Calculated properties

| compound | space group | theory | atomic volume [Å^3/atom] |
|---|---|---|---|
| Ag2 Au1 In1 | I4/mmm | r²SCAN | 18 |
| K6 Np1 O6 | R3̄ | r2SCAN+U | 19 |